DFT results

crystal & space group & method & result \\
\hline
PrRu2P2 & I4/mmm & r2SCAN & energy above the convex hull 0.0 meV per atom; electronic density of states at the Fermi level N(E_F) 0.39 per eV per atom; unrenormalised electronic heat capacity coefficient 4.55 mJ/(mol K²); crystal density 7.79 g cm⁻³ \\
Y3In3HfTe8 & R-3m, rhombohedral & r²SCAN+rVV10 & energy above the convex hull 33 meV per atom; E_coh per atom 4.27 eV atom⁻¹; electronic density of states at the Fermi level N(E_F) 0.05 per eV per atom; unrenormalised electronic heat capacity coefficient 2.0 mJ/(mol K²); crystal density 5.89 g cm⁻³; SOC-corrected formation energy -1.083 eV atom⁻¹ \\